compound	space group	theory	result
ordered HfS1.25Te0.75	Pm, no. 6	PBE+D3(BJ)	unit cell volume 295.7 Å³; number of atoms in the cell 12
ordered In0.5Ga0.5AlS3	P-3m1, no. 164	DFT-LDA	unit cell volume (10 atoms) 194.7 Å³
Sr2ZnO2(SeO4)	Pc	r2SCAN meta-GGA	unit cell volume (Z = 4) 614.4 Å³
Li2LaScHg2Sb4	P-3m1, no. 164	r2SCAN meta-GGA	unit cell volume 267.4 Å³; number of formula units Z 1